Compound & Space group & System & Method & Remark & Result \\
\hline
Cr2V4O13 & P21/c & - & r2SCAN+U & - & largest atomic moment 2.35 μB; magnetisation 0.00 T; lead of parallel spins over the best other order -1 meV per magnetic atom \\
RbKMnCl6 & P312 & - & r2SCAN+U+rVV10 & - & magnetisation 0.12 T \\
YInWO6 & P4_2nm & - & DFT-r2SCAN & - & electron density of states mass 2.3 m_e; effective density of conduction states at 300 K 8.8e+19 per cm³; distance to the next conduction band 0.40 eV; hole mass 2.5 m_e; hole density of states mass 2.4 m_e; effective density of valence states at 300 K 9.6e+19 per cm³ \\
Cu2HgSnTe2S2 & C2 & - & r2SCAN+rVV10 & - & shear modulus 22 GPa; Young's modulus 58 GPa \\
VIrPd & P6_3/mmc & fixed VIrCo cell & DFT-PBEsol & without LO-TO splitting & highest zone-center phonon frequency 369 cm⁻¹ \\
Zr6AsCl15 & Im-3m & - & DFT-r2SCAN & - & energy above hull 0.0 meV/atom; cohesive energy 4.58 eV/atom; density 3.54 g/cm³ \\
ordered AgGa0.5Al0.5O2 & I-4 & - & DFT-r2SCAN & - & vibrational free energy (50 K) 61 meV/atom; vibrational free energy (100 K) 58 meV/atom; vibrational free energy (200 K) 43 meV/atom; vibrational free energy (298 K) 20 meV/atom; vibrational free energy (600 K) -87 meV/atom; vibrational free energy (1000 K) -284 meV/atom \\
anti-Ruddlesden–Popper Ba4As2O & I4/mmm & conduction electrons & r2SCAN + spin-orbit coupling & The undoped crystal's own electrons and holes change the coefficient by 10 μV/K or more up to 10¹⁸ per cm³ at 900 K, and the second set's often at heavier doping and lower temperature too. Those values hang on the gap, and on giving electrons and holes the same relaxation time. r2SCAN usually makes a gap too narrow. HSE06 gives these bands a gap of 1.13 eV & Seebeck coefficient at 300 K (doping 1e+18 per cm³) -350 μV/K; Seebeck coefficient at 300 K (doping 1e+19 per cm³) -166 μV/K; Seebeck coefficient at 300 K (doping 1e+20 per cm³) -49 μV/K \\
Ba6Ag2Zn & Fmmm & - & r2SCAN+rVV10 & - & calculated band gap 0.00 eV \\
Rb2(OH)Br & P2_1/m & Br-on-O antisite, under the most favorable growth conditions for the defect & r2SCAN+rVV10 with HSE06 band edges & - & formation energy with Fermi level in mid gap 2.99 eV \\
TaW7 & P4/mmm & - & r2SCAN, intrinsic part, bands filled at 300 K & - & spin Hall conductivity in r2SCAN with the spin along its own flow 38 ħ/e S/cm; spin Hall conductivity in r2SCAN -849 ħ/e S/cm \\
ordered In0.5Al0.5Sb & Cm & - & AM05 & doubtful: it relaxed to a cell whose proportions differ from the given one's by over 8% & volume 25.0 Å³ per atom \\
gadolinium fluoride sulfate (Gd(SO4)F) & Pnma & - & DFT-r2SCAN & - & mean phonon frequency (Gd) 139 cm-1; mean phonon frequency (S) 700 cm-1; mean phonon frequency (O) 511 cm-1; mean phonon frequency (F) 252 cm-1 \\
MnGaN2 & P-4m2 & - & DFT-HSE06 & - & calculated band gap 0.00 eV \\
ScAlN2(110) [wurtzite (10-10)] deposited on Sc2O3(110) & - & - & r2SCAN+rVV10 & - & work of separation 2.26 J/m²; shortest distance across 1.86 Å; interface dipole 0.36 eV \\
ordered Cd0.6Zn0.4S0.2Te0.8 & Cm & (010) biaxial strain, ε = -1.2% & DFT-PBEsol & - & energy relative to the unstrained cell 2.193 meV/atom; mean in-plane stress, positive in tension -0.995 GPa \\
InGaZnO4 & P2/m & interstitial H next to interstitial H, an ordered alloy & DFT-r2SCAN & - & binding energy (positive if they attract) (H_i(+1) + H_i(+1) → H_i–H_i(+2)) -0.34 eV \\
gadolinium oxytelluride (Gd2O2Te) & I4/mmm & - & DFT-r2SCAN & - & mean phonon frequency (Gd) 129 cm-1; mean phonon frequency (O) 413 cm-1; mean phonon frequency (Te) 84 cm-1 \\
SrCa2CdBr8 & P2/m & - & DFT-HSE06 & - & calculated least direct gap 4.45 eV; calculated band gap with spin-orbit coupling 4.31 eV; calculated least direct gap with spin-orbit coupling 4.31 eV \\
ordered GaSb2P2.5As0.5 & P3m1 & - & DFT-r2SCAN & doubtful: it relaxed to a cell whose proportions differ from the given one's by over 8% & formation energy 0.04 eV per atom \\
rock salt silver(I) fluoride & Fm-3m & - & r2SCAN + spin-orbit coupling & The undoped crystal's own electrons and holes change the coefficient by 10 μV/K or more up to 10²¹ per cm³ at 300 K, up to 10²¹ at 600 K and up to 10²¹ at 900 K, and the second set's often at heavier doping and lower temperature too. Those values hang on the overlap, and on giving electrons and holes the same relaxation time. r2SCAN can close a real gap. HSE06 gives these bands a gap of 1.31 eV & undoped conductivity over relaxation time (300 K) 6.5 ×10¹⁸ per Ω m s; undoped conductivity over relaxation time (600 K) 13 ×10¹⁸ per Ω m s; undoped conductivity over relaxation time (900 K) 20 ×10¹⁸ per Ω m s \\
ScNi3 & P6_3/mmc & - & DFT-r2SCAN & - & calculated band gap 0.00 eV \\
CaCoRhGe2 & I-4m2 & - & DFT-r2SCAN & - & nearest neighbours (Co–Ge) 2.39 Å; nearest neighbours (Rh–Ge) 2.39 Å; nearest neighbours (Ca–Ge) 3.16 Å \\
Pb3SnSe3Te & R3m & (0001) biaxial strain, ε = -2% & GFN1-xTB (tight binding) & - & lowest optical phonon at the zone centre (negative if imaginary) 32.51 cm⁻¹ \\
HfZr2NiRh2Al3 & Amm2 & - & DFT-r2SCAN & - & formation energy -0.84 eV per atom \\
Ba4PbO5 & I4 & (001)-plane biaxial strain: +3%, cell clamped out of plane & DFT-PBEsol & - & lowest optical phonon at the zone centre (negative if imaginary) -91.60 cm⁻¹; mean electronic relative permittivity 4.923; long-wavelength refractive index (mean over directions) 2.219; birefringence (extraordinary less ordinary index) -0.047 \\
SrLa4P5 & Immm & - & r2SCAN+rVV10 & - & states at the Fermi level per eV per atom of its element (Sr 4d) 0.23; states at the Fermi level per eV per atom of its element (La 5d) 0.16; states at the Fermi level per eV per atom of its element (La 4f) 0.13; states at the Fermi level per eV per atom of its element (P 3p) 1.01 \\
Ba2ZnF6 & I4/mmm & (110) biaxial strain, ε = -2% & DFT-r2SCAN & - & volume 14.8 Å³ per atom \\
MnPd8Sn2 & Immm & - & DFT-r2SCAN & - & sizes of spin moments (with spin-orbit coupling, Mn) 4.22 μB \\
LaZrAu2Ge2 & P-3m1 & - & DFT-HSE06 & - & elastic constant C33 114.9 GPa; elastic constant C44 48.69 GPa; Poisson's ratio (Hill average) 0.319; longitudinal speed of sound in a polycrystal 4.020 km/s; transverse speed of sound in a polycrystal 2.074 km/s; elastic Debye temperature 250.1 K \\
C12H19NO2 & Cc & - & r2SCAN+rVV10 shifted to the HSE06 gap & - & refractive index at 589 nm (at 49° from c) 1.64; refractive index at 589 nm (along b) 1.66; refractive index at 589 nm (at 12° from a) 1.72 \\
Ba2MgZrS5 & Cmc2_1 & - & r2SCAN+rVV10 and r2SCAN & signs depend on the cell's orientation & piezoelectric stress coefficient (e15) 0.19 C/m²; piezoelectric stress coefficient (e24) 0.06 C/m²; piezoelectric stress coefficient (e31) -0.10 C/m²; piezoelectric stress coefficient (e32) 0.20 C/m²; piezoelectric stress coefficient (e33) 0.52 C/m² \\